First-principles data

Nb3MnN3 (space group Pm-3m, No. 221); r²SCAN; enthalpy of formation: -0.95 eV per atom
Bi3Au4AgBa2 (space group P-4m2, No. 115); PBEsol+D3(BJ); enthalpy of formation: -0.48 eV per atom
V2Ba2Te2O11 (space group P21/m, No. 11); SCAN; enthalpy of formation: -2.38 eV per atom
Zn2CaSrTe2O10 (space group C2, No. 5); SevenNet-0 (machine-learned potential); enthalpy of formation: -1.76 eV per atom
Fe0.75Zn0.25Ta2O6 (space group P42/mnm, No. 136), random-alloy phase; r2SCAN+U; enthalpy of formation: -2.87 eV per atom
Bi5AlY4 (space group I4/m, No. 87); HSE06 (remark: doubtful: it includes the strain energy of another functional's geometry); enthalpy of formation: -0.78 eV per atom
NbV2Mo (space group P4/mmm); HSE06 (remark: doubtful: it includes the strain energy of another functional's geometry); enthalpy of formation: -0.03 eV per atom
InPtLi2 (space group P4/nmm, No. 129); r²SCAN; enthalpy of formation: -0.56 eV per atom
Sr3OS2 (space group P-3m1, No. 164); TM; enthalpy of formation: -2.38 eV per atom
ZrRuMnAl (space group F-43m); MACE-MPA-0 (machine-learned potential); enthalpy of formation: -0.45 eV per atom
Ti2Au2AlTl (space group P-4m2); RPA@r2SCAN; enthalpy of formation: -0.24 eV per atom
AlCo6Mg5 (space group Immm, No. 71); MACE-MPA-0 (machine-learned potential); enthalpy of formation: 0.07 eV per atom